SrPbGeO₄ [P2₁2₁2₁, orthorhombic] | r2SCAN, harmonic, at constant volume | isochoric heat capacity at 298 K from r2SCAN harmonic lattice dynamics 140.7 J/(mol K)
Cs₃LiCu₂Br₈ [P-3m1, trigonal] | r2SCAN+rVV10 | E above hull 60 meV/atom | crystal binding energy relative to isolated atoms 3.00 eV per atom | N(E_F) 0.46 per eV per atom | band value of the electronic specific heat coefficient 15.1 mJ/(mol K²) | density 4.23 g/cc
pyrochlore Tm₂Ru₂O₇ | r2SCAN meta-GGA | vibrational entropy at 50 K 16 J/(mol K) | vibrational entropy at 100 K 56 J/(mol K) | vibrational entropy at 200 K 142 J/(mol K) | vibrational entropy at 298 K 218 J/(mol K) | vibrational entropy at 600 K 383 J/(mol K) | vibrational entropy at 1000 K 517 J/(mol K)
Ag₃Mn₂Cl₈ [C2/m, monoclinic] | r2SCAN+U+rVV10 | E above hull 41 meV/atom | N(E_F) 0.38 per eV per atom | band value of the electronic specific heat coefficient 11.6 mJ/(mol K²) | density 4.04 g/cc
AgGa₆Al₂ [P-6m2, hexagonal] | r2SCAN meta-GGA | E above hull 124 meV/atom | crystal binding energy relative to isolated atoms 2.90 eV per atom | N(E_F) 0.40 per eV per atom | band value of the electronic specific heat coefficient 8.46 mJ/(mol K²) | density 6.19 g/cc
Cr₄O₇ [P-1, triclinic] | r2SCAN+U | E above hull 15 meV/atom | N(E_F) 0.25 per eV per atom | band value of the electronic specific heat coefficient 6.4 mJ/(mol K²) | density 4.96 g/cc
RuCo₂Ni [Cm, monoclinic] | PBEsol+DMFT | coefficient of the T-linear term in the electronic heat capacity 34.812 mJ/(mol K²)
Au-doped PdAl (Au on 4/12 Pd sites) | r2SCAN meta-GGA | volume change relative to the constituent elements -5.74 % | energy of formation ΔE_f -0.755 eV/atom | energy relative to the lowest-energy decomposition products 0.0031 eV/atom
Li₄SeO₅ [C2/c, monoclinic] | r2SCAN meta-GGA | vibrational entropy at 50 K 5 J/(mol K) | vibrational entropy at 100 K 23 J/(mol K) | vibrational entropy at 200 K 82 J/(mol K) | vibrational entropy at 298 K 142 J/(mol K) | vibrational entropy at 600 K 284 J/(mol K) | vibrational entropy at 1000 K 404 J/(mol K)
TiNb₂C [P6₃/mmc, hexagonal] | PBEsol+DMFT | coefficient of the T-linear term in the electronic heat capacity 14.668 mJ/(mol K²)
BaMg₂Ga₄ [Immm, orthorhombic] | r2SCAN meta-GGA | E above hull 88 meV/atom | crystal binding energy relative to isolated atoms 2.70 eV per atom | N(E_F) 0.43 per eV per atom | band value of the electronic specific heat coefficient 7.07 mJ/(mol K²) | density 4.61 g/cc
NaBa3SbO6 [R-3c] | r2SCAN meta-GGA | vibrational entropy at 50 K 25 J/(mol K) | vibrational entropy at 100 K 86 J/(mol K) | vibrational entropy at 200 K 197 J/(mol K) | vibrational entropy at 298 K 284 J/(mol K) | vibrational entropy at 600 K 459 J/(mol K) | vibrational entropy at 1000 K 595 J/(mol K)
Ni15O16 [R-3m] | r2SCAN+U | E above hull 33 meV/atom | N(E_F) 0.17 per eV per atom | band value of the electronic specific heat coefficient 12.4 mJ/(mol K²) | density 6.54 g/cc
Sc₆Ga₂Al [Immm, orthorhombic] | r2SCAN meta-GGA | E above hull 23 meV/atom | crystal binding energy relative to isolated atoms 4.18 eV per atom | N(E_F) 0.52 per eV per atom | band value of the electronic specific heat coefficient 10.98 mJ/(mol K²) | density 3.72 g/cc
TiCoB [Cmcm, orthorhombic] | PBEsol, quasi-harmonic to first order, at constant pressure, with the electrons' part, if any | C_p at room temperature (PBEsol) 59.4 J/(mol K)
type-IV clathrate Si | r2SCAN meta-GGA | Cv (T = 50 K) 2.3 J/(mol K) | Cv (T = 100 K) 7.6 J/(mol K) | Cv (T = 200 K) 16.0 J/(mol K) | Cv (T = 298 K) 20.0 J/(mol K) | Cv (T = 600 K) 23.5 J/(mol K) | Cv (T = 1000 K) 24.4 J/(mol K); vs observed: Si (diamond, Fd-3m): heat capacity 20 J/(mol K) (300 K)
NiHf2S4 [C2/m] | r2SCAN meta-GGA | E above hull 106 meV/atom | crystal binding energy relative to isolated atoms 5.61 eV per atom | N(E_F) 0.20 per eV per atom | band value of the electronic specific heat coefficient 3.36 mJ/(mol K²) | density 7.16 g/cc | heat of formation with spin-orbit effects included -1.437 eV per atom
Pt₂HfGa [P6₃/mmc, hexagonal] | r2SCAN meta-GGA | E above hull 0.0 meV/atom | crystal binding energy relative to isolated atoms 6.22 eV per atom | N(E_F) 0.41 per eV per atom | band value of the electronic specific heat coefficient 3.92 mJ/(mol K²) | density 15.59 g/cc | heat of formation with spin-orbit effects included -1.065 eV per atom
CaFeRhGe₂ [I-4m2, tetragonal] | r2SCAN meta-GGA | E above hull 53 meV/atom | crystal binding energy relative to isolated atoms 4.55 eV per atom | N(E_F) 0.37 per eV per atom | band value of the electronic specific heat coefficient 4.30 mJ/(mol K²) | density 6.53 g/cc
BaCaNi [P2₁/m, monoclinic], uniaxial strain ε = -2% along [100] | PBEsol+DMFT | coefficient of the T-linear term in the electronic heat capacity 3.828 mJ/(mol K²)
InAl₃As₄ [P-43m, cubic] | r2SCAN meta-GGA | vibrational entropy at 50 K 24.8 J/(mol K) | vibrational entropy at 100 K 75.2 J/(mol K) | vibrational entropy at 200 K 167.2 J/(mol K) | vibrational entropy at 298 K 235.2 J/(mol K) | vibrational entropy at 600 K 367.2 J/(mol K) | vibrational entropy at 1000 K 467.2 J/(mol K)
K₃Ce₃MgS₈ [R-3m, rhombohedral] | r2SCAN+rVV10 | E above hull 61 meV/atom | crystal binding energy relative to isolated atoms 4.71 eV per atom | N(E_F) 0.91 per eV per atom | band value of the electronic specific heat coefficient 32.1 mJ/(mol K²) | density 3.28 g/cc
Ti2WGa2 [P4/mbm] | r2SCAN meta-GGA | E above hull 77 meV/atom | crystal binding energy relative to isolated atoms 4.95 eV per atom | N(E_F) 0.56 per eV per atom | band value of the electronic specific heat coefficient 6.65 mJ/(mol K²) | density 8.95 g/cc | heat of formation with spin-orbit effects included -0.339 eV per atom
Sr₂AgIn₃Al₄ [P-4m2, tetragonal] | r2SCAN meta-GGA | E above hull 61 meV/atom | crystal binding energy relative to isolated atoms 3.11 eV per atom | N(E_F) 0.24 per eV per atom | band value of the electronic specific heat coefficient 5.7 mJ/(mol K²) | density 5.04 g/cc
BaMg₂AgGa [I4mm, tetragonal] | r2SCAN meta-GGA | E above hull 28 meV/atom | crystal binding energy relative to isolated atoms 2.51 eV per atom | N(E_F) 0.69 per eV per atom | band value of the electronic specific heat coefficient 8.15 mJ/(mol K²) | density 4.60 g/cc
Rb₂YNp₃O₁₂ [C2/m, monoclinic] | r2SCAN meta-GGA | E above hull 55 meV/atom | crystal binding energy relative to isolated atoms 5.86 eV per atom | N(E_F) 0.59 per eV per atom | band value of the electronic specific heat coefficient 25.0 mJ/(mol K²) | density 5.69 g/cc | heat of formation with spin-orbit effects included -2.978 eV per atom
CaZr(AsO₄)₂ [I-4m2, tetragonal] | r2SCAN meta-GGA | vibrational entropy at 50 K 10 J/(mol K) | vibrational entropy at 100 K 47 J/(mol K) | vibrational entropy at 200 K 137 J/(mol K) | vibrational entropy at 298 K 215 J/(mol K) | vibrational entropy at 600 K 388 J/(mol K) | vibrational entropy at 1000 K 530 J/(mol K)
cubic PbVO₃ [Pm-3m, cubic] | PBEsol+DMFT | coefficient of the T-linear term in the electronic heat capacity 8.045 mJ/(mol K²)
Lu2MgSe4 [Fd-3m] | r2SCAN+rVV10 | Cv (T = 50 K) 63.0 J/(mol K) | Cv (T = 100 K) 121.8 J/(mol K) | Cv (T = 200 K) 157.5 J/(mol K) | Cv (T = 298 K) 166.6 J/(mol K) | Cv (T = 600 K) 172.2 J/(mol K) | Cv (T = 1000 K) 173.6 J/(mol K)
Cs₂RbAgCl₅ [Cmc2₁, orthorhombic] | r2SCAN+rVV10 | E above hull 63 meV/atom | crystal binding energy relative to isolated atoms 3.10 eV per atom | N(E_F) 0.35 per eV per atom | band value of the electronic specific heat coefficient 7.47 mJ/(mol K²) | density 3.62 g/cc
HfRh6Ge3P [P-6m2] | r2SCAN meta-GGA | E above hull 72 meV/atom | crystal binding energy relative to isolated atoms 5.61 eV per atom | N(E_F) 0.46 per eV per atom | band value of the electronic specific heat coefficient 12.0 mJ/(mol K²) | density 10.76 g/cc | heat of formation with spin-orbit effects included -0.698 eV per atom
LaYPSe [R3m, rhombohedral] | r2SCAN+rVV10 | E above hull 16 meV/atom | crystal binding energy relative to isolated atoms 5.80 eV per atom | N(E_F) 0.36 per eV per atom | band value of the electronic specific heat coefficient 3.40 mJ/(mol K²) | density 5.51 g/cc